Calculated properties

formula & space group & method & result \\
\hline
La$_2$Au$_3$ZnAl$_4$ & P$\bar{4}$m2 & r2SCAN & nearest neighbours (Au–Al) 2.54 Å; nearest neighbours (Zn–Al) 2.61 Å; nearest neighbours (La–Al) 3.35 Å \\
CsCuBr$_2$Cl & I4/mmm & r2SCAN+rVV10 & nearest neighbours (Cu–Cl) 2.18 Å; nearest neighbours (Cu–Br) 2.38 Å; nearest neighbours (Cs–Cl) 3.68 Å \\
Sc$_5$MgAg$_3$ & P6$_3$/mcm & r2SCAN & nearest neighbours (Sc–Ag) 2.78 Å; nearest neighbours (Mg–Mg) 3.08 Å; nearest neighbours (Sc–Sc) 3.08 Å \\
Ti$_3$MnFe$_2$ & P4/mmm & r2SCAN & nearest neighbours (Ti–Fe) 2.55 Å; nearest neighbours (Ti–Mn) 2.57 Å \\
V$_6$RhPd & Pm$\bar{3}$ & r2SCAN & nearest neighbours (V–V) 2.36 Å; nearest neighbours (V–Rh) 2.66 Å; nearest neighbours (V–Pd) 2.67 Å \\
YScRhZn & F$\bar{4}$3m & r2SCAN & nearest neighbours (Sc–Rh) 2.93 Å; nearest neighbours (Y–Zn) 2.93 Å \\
K$_2$PdC$_2$ & P$\bar{3}$m1 & r2SCAN & nearest neighbours (C–C) 1.26 Å; nearest neighbours (Pd–C) 2.00 Å; nearest neighbours (K–C) 3.00 Å \\
Ca2Ag4InAl3 & P-4m2 & r2SCAN & nearest neighbours (Ag–Al) 2.53 Å; nearest neighbours (Ag–In) 2.75 Å; nearest neighbours (Ca–Ag) 3.34 Å \\